We ran r2SCAN on rhombohedral Na3P4 in R-3c and found that its convex hull distance ΔE_hull is 44 meV per atom, its cohesive energy Ec is 2.83 eV/atom and its mass density is 1.95 g/cm^3.
We ran r2SCAN+rVV10 on CrRhTe4 in P2/m and found that its maximum sphere-projected spin moment is 3.02 μ_B.
We ran r2SCAN on monoclinic Mg3CuGa3 in C2/m and found that its formation energy is -0.17 eV/atom.
When rhombohedral Ti8Nb6Al in R-3 is calculated with r2SCAN, the C11 is 183 GPa, the C12 is 105 GPa, the C13 is 98.7 GPa, the C33 is 154 GPa, the C44 is 33.4 GPa and the C14 is 1.2 GPa.
We ran r2SCAN on TiCoPtIn in F-43m and found that its volume is 15.6 Å3/atom.
We ran r2SCAN+rVV10 on trigonal CdBrCl in P3m1 and found that its principal EFG component Vzz at the Cl site is -4.17 ×10²¹ V/m², its Cl-site field-gradient asymmetry parameter is 0.00, its Cl quadrupolar coupling constant CQ (absolute value) is 8.24 MHz and its highest Cl NQR frequency is 4.12 MHz.
When rhombohedral Ti(SO4)2 (titanium disulfate) in R3 is calculated with r2SCAN, the calculated band gap is 2.77 eV.
When Mg3Zn5S5Te3 in P3m1 is calculated with M06-2X, the calculated direct gap Eg,dir is 3.752 eV.
We ran r2SCAN on Y4Au3In in P4/mmm and found that its C11 is 130 GPa, its C12 is 52.7 GPa, its C13 is 69.1 GPa, its C33 is 116 GPa, its C44 is 39.7 GPa and its C66 is 25.0 GPa.
We ran HSE06 on Se substituting for Te in ScAgTe2 in P-3m1 (5.56% Se) and found that its calculated maximum gap around the Fermi energy is 0.951 eV and its calculated E_LUMO − E_HOMO is 0.951 eV.
We ran r2SCAN on rhombohedral CrZrSe3 in R-3 and found that its C11 is 113 GPa, its C12 is 41.5 GPa, its C13 is 53.1 GPa, its C33 is 127 GPa, its C44 is 45.6 GPa and its C14 is -6.2 GPa.
When HfPtNiIn in F-43m is calculated with PET-OMat-S (machine-learned potential), the lowest ω_opt(Γ) (< 0 if imaginary) is 58.56 cm⁻¹.
When electrons as charge carriers in orthorhombic Na3AlAs2 in Ibam is calculated with r2SCAN + SOC, the thermopower at 300 K for a doping level of 1e+18 cm⁻³ is -278 μV K⁻¹, the thermopower at 300 K for a doping level of 1e+19 cm⁻³ is -116 μV K⁻¹ and the thermopower at 300 K for a doping level of 1e+20 cm⁻³ is -75 μV K⁻¹.
When holes in Tl2SnF6 in P-3m1 is calculated with r2SCAN + SOC, the maximum S²σ/τ at 300 K is 45 ×10¹⁰ W/(m K² s), the maximum S²σ/τ at 600 K is 59 ×10¹⁰ W/(m K² s) and the maximum S²σ/τ at 900 K is 64 ×10¹⁰ W/(m K² s).
When cubic Cs2UBr6 (dicesium uranium hexabromide) in Fm-3m is calculated with r2SCAN+U (remark: without LO-TO splitting), the highest optical phonon frequency at Γ is 187 cm⁻¹. Experiment gives Cs2UBr6 (Fm-3m) a highest zone-centre phonon of 197 cm⁻¹ (A1g mode).
When electrons as charge carriers in orthorhombic Mg2SiO4 (dimagnesium silicate) in Cmc21 is calculated with HSE06 + SOC, the maximum S²σ/τ at 300 K is 2.6 ×10¹⁰ W/(m K² s), the maximum S²σ/τ at 600 K is 7.2 ×10¹⁰ W/(m K² s) and the maximum S²σ/τ at 900 K is 13 ×10¹⁰ W/(m K² s).